First-principles data

crystal, symmetry, method, result
GdHBr, "R3̄m, #166", r²SCAN+rVV10, "highest magnetic moment on any atom 6.90 Bohr magnetons; spontaneous magnetization 0.00 T; absolute DOS spin polarization at EF 0.00 %; lowest energy among non-FM spin configurations, referenced to FM -30 meV per magnetic atom"
MnAu12Al6, R-3, r²SCAN, absolute value of the spin moment μS at the Mn site (SOC included) 4.35 Bohr magnetons; total spin moment (SOC included) 4.52 μB per formula unit
C₁₆H₁₀Cl₄O₆Zn, "P1̄, #2", r²SCAN+rVV10, bandgap pressure coefficient αP -49.7 meV/GPa; calculated hydrostatic deformation potential of the gap (dE_g/dlnV) 0.74 eV; calculated V(∂Eg^dir/∂V) 0.82 eV; bulk modulus (K) 14.8 GPa
C₃H₄N₄O₂, "P2₁/c, #14", r²SCAN + spin-orbit coupling, hole-band spin splitting 0.00 meV; spin-splitting parameter α of the valence band 0.00 eV Å; magnitude of the conduction-band spin splitting 0.00 meV; coefficient α of the linear-in-k spin splitting in the conduction band 0.00 eV Å